Formula, Symmetry, Functional, Refractive index at long wavelengths, Electronic permittivity, Refractive index at 589 nm, Birefringence at long wavelengths, Birefringence at 589 nm, Onset of direct absorption at 1 per μm [eV]
Ag₂CaBaSb₂, P3̄m1, r²SCAN+rVV10 shifted to the HSE06 gap, 3.55, 12.6, 4.60, 0.313, 0.318, 1.14